| compound | symmetry | method | result |
|---|---|---|---|
| Ru4CuRh3Co6 | Pm | PBEsol | cell volume V 171.6 Å³; number of atoms in the cell 14 |
| Nb5H4 | I4/m | r2SCAN | cell volume V (Z = 2) 203.6 Å³ |
| Cs2Pb2NpS6 | C2/m, #12 | r²SCAN+rVV10 | cell volume 713.0 Å³; number of atoms in the cell 22 |
| In3Au3AlAs7 | R3m | MACE-MPA-0 (machine-learned potential) | unit cell volume (hexagonal axes, Z = 3) 1131 Å³; volume per atom 26.93 Å³ |
| Rb2ZrCl2I4 | C2/m | r2SCAN | volume of the unit cell 698.1 Å³; number of formula units Z 2; volume per atom 38.78 Å³ |
| Nd2CrN2S | Pmmn, #59 | HSE06 | unit-cell volume 201.2 Å³; number of formula units Z 2 |
| defect chalcopyrite CdGa2S4 | - | PET-MAD-S 1.6 (machine-learned potential) | conventional cell volume (14 atoms) 319.6 Å³; volume per atom 22.83 Å³ |
| In2O | Pn-3m | PBE | unit cell volume (Z = 2) 134.4 Å³; volume per atom 22.40 Å³ |
| InGa2PSb2 | P3m1, #156 | PET-OMat-S (machine-learned potential) | unit cell volume (Z = 1) 174.1 Å³; volume per atom 29.01 Å³ |
| Pr2O2Te | I4/mmm | MACE-MPA-0 (machine-learned potential) | unit-cell volume (Z = 2) 217.1 Å³ |
| PbGa2Se2S2 | Cccm, #66 | r²SCAN+rVV10 | volume of the unit cell 688.8 Å³; number of formula units Z 4 |
| Fr2HoAgBr6 | Fm-3m, #225 | r²SCAN+rVV10 | unit cell volume 1391 Å³; number of atoms in the cell 40 |